Q: What does r2SCAN give for Hg2As3P (Pc)?
A: The unit-cell volume is 317.3 Å³ and the number of atoms in the cell is 12.

Task: estimate the GFN1-xTB (tight binding) result for TiVCN (R3m).
Answer: unit-cell volume (hexagonal axes) 104.9 Å³ and number of formula units Z 3

Q: What does PBE give for MgMn2B2 (Cmmm)?
A: The unit-cell volume is 100.1 Å³ and the number of formula units Z is 2.

Task: estimate the r2SCAN+D3(BJ) result for ZrTe2 (P63mc).
Answer: unit-cell volume (6 atoms) 189.0 Å³ and volume per atom 31.50 Å³

Task: estimate the PBEsol result for ZnMgPb2Se4 (Pm).
Answer: unit-cell volume 238.4 Å³ and number of atoms in the cell 8

Task: estimate the r2SCAN result for ZnTbPO (R-3m).
Answer: unit-cell volume (hexagonal axes) 396.7 Å³ and number of formula units Z 6

Task: estimate the MACE-MPA-0 (machine-learned potential) result for ordered Mg0.6Zn0.4Se (R-3m).
Answer: unit-cell volume (hexagonal axes) 606.1 Å³, number of atoms in the cell 30 and volume per atom 20.20 Å³

Task: estimate the PBEsol result for Cu2Co5 (Immm).
Answer: unit-cell volume 149.0 Å³ and number of atoms in the cell 14

Q: What does WC give for Cd2Hg2S3Se (Pmm2)?
A: The unit-cell volume is 207.7 Å³ and the number of atoms in the cell is 8.

Q: What does r2SCAN give for Au5Sr (P6/mmm)?
A: The unit-cell volume (Z = 1) is 128.2 Å³.

Q: What does rev-vdW-DF2 give for TiHfGe2 (Amm2)?
A: The unit-cell volume is 142.5 Å³, the number of formula units Z is 2 and the volume per atom is 17.81 Å³.

Q: What does r2SCAN give for Ir3NiCa2Si4 (P-4m2)?
A: The unit-cell volume (Z = 1) is 164.1 Å³.

Task: estimate the r2SCAN result for YB2C (Pmma).
Answer: unit-cell volume 89.76 Å³ and number of formula units Z 2

Q: What does HSE06 give for Sc3LuO6 (R3)?
A: The unit-cell volume (hexagonal axes) is 363.3 Å³ and the number of atoms in the cell is 30.

Task: estimate the optB88-vdW result for Os2ReYSi2 (Cmmm).
Answer: unit-cell volume 200.2 Å³ and number of formula units Z 2

Q: What does PET-OMAD-S (machine-learned potential) give for In3GaP2As2 (Pm)?
A: The unit-cell volume is 202.7 Å³ and the number of atoms in the cell is 8.

Task: estimate the r2SCAN result for Rh4BaP2 (P4_2/mnm).
Answer: unit-cell volume 228.8 Å³ and number of atoms in the cell 14

Task: estimate the rev-vdW-DF2 result for α-nitrogen (N).
Answer: unit-cell volume 171.3 Å³, number of atoms in the cell 8 and volume per atom 21.41 Å³

Q: What does r2SCAN give for MgCd2Se2Te (Cmc21)?
A: The unit-cell volume (24 atoms) is 718.5 Å³.

Task: estimate the PBE result for Ca3Mn2Zn2P4 (C2/m).
Answer: unit-cell volume 436.7 Å³ and number of atoms in the cell 22

Q: What does r2SCAN give for Ag3BCl6 (C2/m)?
A: The unit-cell volume (Z = 4) is 984.4 Å³ and the volume per atom is 24.61 Å³.

Q: What does r2SCAN give for ordered Mn2Ga0.5Al2.5 (C2/m)?
A: The unit-cell volume (20 atoms) is 302.6 Å³.

Task: estimate the PBEsol result for RbInO4H4 (C2).
Answer: unit-cell volume (20 atoms) 222.0 Å³

Task: estimate the PBE result for Pd2CaGe2 (I4/mmm).
Answer: unit-cell volume 193.1 Å³, number of formula units Z 2 and volume per atom 19.31 Å³

Task: estimate the PBEsol result for Al3Ru4Si (Pmmm).
Answer: unit-cell volume 103.3 Å³ and number of formula units Z 1

Q: What does r2SCAN+rVV10 give for TlS2O6F2 (P-3)?
A: The unit-cell volume is 170.4 Å³ and the number of atoms in the cell is 11.

Task: estimate the PBEsol result for In2Zr3Pb3N2 (P-4m2).
Answer: unit-cell volume 223.5 Å³ and number of atoms in the cell 10

Q: What does PBE give for Ni8YLuB8 (P-4m2)?
A: The unit-cell volume (18 atoms) is 177.1 Å³ and the volume per atom is 9.840 Å³.

Q: What does PBEsol give for CrF2 (chromium difluoride) (P2_1/c)?
A: The unit-cell volume (Z = 2) is 77.58 Å³ and the volume per atom is 12.93 Å³.

Q: What does r2SCAN give for SnZrGe (Fdd2)?
A: The unit-cell volume (Z = 8) is 491.0 Å³ and the volume per atom is 20.46 Å³.

Task: estimate the MACE-MPA-0 (machine-learned potential) result for CoMnP (P-62m).
Answer: unit-cell volume (9 atoms) 100.9 Å³

Task: estimate the r2SCAN result for Al5Sb4As (I-4).
Answer: unit-cell volume 560.3 Å³ and number of formula units Z 2